First-principles data

| crystal | method | remark | result |
|---|---|---|---|
| Rh2P deposited on InGaP2(001) | r2SCAN with HSE06 band edges | this method failed its lab check | electron barrier 0.78 eV; hole barrier 0.95 eV |
| Pm-3m NiAl(110) on P21/c HfO2(10-1) | r2SCAN+rVV10 with HSE06 band edges | this method failed a lab check: a barrier's change between two metals on one substrate | electron barrier 1.80 eV; hole barrier 3.86 eV |
| tetragonal IrO2(100)/orthorhombic BaTiO3(010), coincidence cell 3 | r2SCAN+rVV10 with HSE06 band edges | this method failed a lab check: a barrier's change between two metals on one substrate | electron barrier 1.08 eV; hole barrier 2.44 eV |
| Im-3m V(111) on P-3m1 SnS2(0001) | r2SCAN+rVV10 with HSE06 band edges | this method failed a lab check: a barrier's change between two metals on one substrate | electron barrier 0.550 eV; hole barrier 1.73 eV |
| YIr2 on Ge(001) | r2SCAN with HSE06 band edges | this method failed its lab check | electron barrier 0.30 eV; hole barrier 0.35 eV |
| WC deposited on ZnS(001) | r2SCAN with HSE06 band edges | this method failed a lab check: a barrier's change between two contacts on one III–V crystal; this method failed a lab check: a barrier's change between two nitrides or other such compounds on Si or Ge | electron barrier 1.31 eV; hole barrier 2.05 eV |
| tetragonal Ta4N5(100)/cubic SrS(100), coincidence cell 2 | r2SCAN+rVV10 with HSE06 band edges | this method failed a lab check: a barrier's change between two metals on one substrate | electron barrier 0.322 eV; hole barrier 3.09 eV |
| cubic LaMg3(111)/monoclinic BaO2H2(10-1) | r2SCAN+rVV10 with HSE06 band edges | this method failed a lab check: a barrier's change between two metals on one substrate | electron barrier 1.38 eV; hole barrier 5.10 eV |
| cubic Nb3Te(110)/monoclinic SrAl4O7(001) | r2SCAN+rVV10 with HSE06 band edges | this method failed a lab check: a barrier's change between two metals on one substrate | electron barrier 1.34 eV; hole barrier 4.25 eV |
| amorphous ZrO2 on InGaP2 | r2SCAN with hybrid band edges | a learned potential made the glass; this method failed its lab check | electron barrier 1.268 eV; hole barrier 2.438 eV |
| ErAs deposited on GaP(110) | r2SCAN with HSE06 band edges | this method failed a lab check: a barrier's change between two contacts on one III–V crystal; this method failed a lab check: a barrier's change between two nitrides or other such compounds on Si or Ge; 4f levels left out | electron barrier 1.33 eV; hole barrier 0.91 eV |
| Ba on AlSb(001) | r2SCAN with HSE06 band edges | this method failed a lab check: a barrier's change between two contacts on one III–V crystal; this method failed a lab check: a barrier's change between two nitrides or other such compounds on Si or Ge | electron barrier 0.55 eV; hole barrier 1.02 eV |
| amorphous Sc0.6B0.4O1.5/GaN gate stack | r2SCAN with hybrid band edges | a learned potential made the glass; this method failed a lab check: barrier for electrons | electron barrier 2.867 eV |
| TaC deposited on BeTe(001) | r2SCAN with HSE06 band edges | this method failed a lab check: a barrier's change between two contacts on one III–V crystal; this method failed a lab check: a barrier's change between two nitrides or other such compounds on Si or Ge | electron barrier 1.61 eV; hole barrier 0.801 eV |
| Pnma TiSi(001) on P63mc CdS(11-20) | r2SCAN+rVV10 with HSE06 band edges | this method failed a lab check: a barrier's change between two metals on one substrate | electron barrier -0.0177 eV; hole barrier 2.21 eV |
| tetragonal TaO2(100)/rhombohedral RbHoS2(10-14) | r2SCAN+rVV10 with HSE06 band edges | this method failed a lab check: a barrier's change between two metals on one substrate; 4f levels left out | electron barrier 1.10 eV; hole barrier 2.05 eV |
| tetragonal Zr9S2(101)/tetragonal MgSb2O6(101) | r2SCAN+rVV10 with HSE06 band edges | this method failed a lab check: a barrier's change between two metals on one substrate | electron barrier -0.26 eV; hole barrier 3.53 eV |
| amorphous Hf0.7Tb0.3O1.85/GaN gate stack | r2SCAN with hybrid band edges | a learned potential made the glass; this method failed a lab check: barrier for electrons; 4f levels left out | electron barrier 1.765 eV |
| cubic ScAs(100)/tetragonal AgInSe2(103) | r2SCAN+rVV10 with HSE06 band edges | this method failed a lab check: a barrier's change between two metals on one substrate | electron barrier 0.25 eV; hole barrier 0.63 eV |
| cubic ThN(100)/rhombohedral B6As(10-11) | r2SCAN+rVV10 with HSE06 band edges | this method failed a lab check: a barrier's change between two metals on one substrate | electron barrier 1.91 eV; hole barrier 1.48 eV |
| Ru2B3 deposited on 6H-SiC(0001) | r2SCAN with HSE06 band edges | this method failed its lab check | electron barrier -0.23 eV; hole barrier 3.14 eV |
| cubic DyH2(111)/hexagonal Sc2O2S(0001) | r2SCAN+rVV10 with HSE06 band edges | this method failed a lab check: a barrier's change between two metals on one substrate; 4f levels left out | electron barrier 0.47 eV; hole barrier 2.78 eV |
| Sc on InGaAs2(001) | r2SCAN with HSE06 band edges | this method failed a lab check: a barrier's change between two contacts on one III–V crystal; this method failed a lab check: a barrier's change between two nitrides or other such compounds on Si or Ge | electron barrier -0.317 eV; hole barrier 0.836 eV |
| orthorhombic MoGe2(001)/tetragonal AgGaTe2(101) | r2SCAN+rVV10 with HSE06 band edges | this method failed a lab check: a barrier's change between two metals on one substrate | electron barrier 0.70 eV; hole barrier 0.36 eV |